Ca4N2S (Cmcm) by r²SCAN → cell volume (28 atoms) 529.8 Å³, volume per atom 18.92 Å³
PtAg5Y2P2 (Fmm2) by PET-MAD-S 1.6 (machine-learned potential) → cell volume (40 atoms) 777.4 Å³
Al2Pd7Sr3 (R-3m) by r²SCAN → cell volume (hexagonal axes, Z = 3) 702.0 Å³
Ge2Sb2Te5 (Cm) by MACE-MPA-0 (machine-learned potential) → cell volume (18 atoms) 584.7 Å³
GeV3C3Sn (Pmm2) by PBEsol → cell volume 114.2 Å³, number of formula units Z 1
HfZr2NbO8 (Amm2) by PBE → cell volume (Z = 2) 272.0 Å³
Mo3W4Ta (Cmmm) by PET-MAD-S 1.6 (machine-learned potential) → cell volume (16 atoms) 257.6 Å³
Zn6SSe3Te2 (P3m1) by r²SCAN → cell volume (12 atoms) 289.0 Å³